Computed values

Task: estimate the r2SCAN with spin–orbit coupling result for free holes in GaCaB3O7 in Cmme.
Answer: Seebeck coefficient at 900 K (doping 1e+18 per cm³) 815 μV/K, Seebeck coefficient at 900 K (doping 1e+19 per cm³) 617 μV/K, Seebeck coefficient at 900 K (doping 1e+20 per cm³) 420 μV/K and Seebeck coefficient at 900 K (doping 1e+21 per cm³) 230 μV/K

Q: What does r2SCAN give for MoTi3C3N in R3m (under biaxial strain of -2.25% in the (10-10) plane, other dimensions fixed)?
A: The density of states within about 0.2 eV of the Fermi level is 0.345 states/eV per atom and the mean in-plane stress, positive in tension is -18.13 GPa.

Q: What does PBE0@PBE give for WSr3O6 in Fm-3m (pressure: 3 GPa)?
A: The theoretical band gap is 5.30 eV.

Q: What does r2SCAN give for CoUP2 in P4/nmm?
A: The plasma frequency is 3.26 eV, the rms Fermi velocity is 3.31 ×10⁵ m/s, the resistivity times mean free path is 23.0 ×10⁻¹⁶ Ω m², the lowest plasma frequency is 1.29 eV, the highest plasma frequency is 3.89 eV and the resistivity times mean free path along best axis is 17.8 ×10⁻¹⁶ Ω m².

Q: What does r2SCAN+U give for VSnF4 in Cmmm?
A: The theoretical least direct gap is 1.38 eV and the theoretical band gap with spin-orbit coupling is 1.23 eV.

Task: estimate the r2SCAN with HSE06 band edges result for a TaMoN contact on β-Ga2O3 (100) (remark: this method failed its lab check).
Answer: electron barrier 0.35 eV and hole barrier 3.84 eV

Task: estimate the r2SCAN result for TlZrS2F in P21/m.
Answer: field gradient Vzz (F) 3.34 ×10²¹ V/m² and field gradient's asymmetry (F) 0.31

Task: estimate the HSE06 result for CdHgMg2S4 in I-42m.
Answer: energy of formation -1.04 eV per atom

Q: What does r2SCAN give for γ′-Fe4N?
A: The mean on site force constant (Fe) is 169 N/m and the mean on site force constant (N) is 326 N/m.

Task: estimate the HSE06 result for GaZn3Sr in I4mm.
Answer: energy of formation -0.28 eV per atom

Q: What does r2SCAN give for AuNi4Dy in F-43m?
A: The volume is 13.7 Å³ per atom.

Task: estimate the r2SCAN result for Zn2Au2La3Ge4 in Immm.
Answer: mean interband ε2 from 800 to 2500 nm 23